Pd6AgAu3 [#11]; r2SCAN; energy of formation: -0.06 eV per atom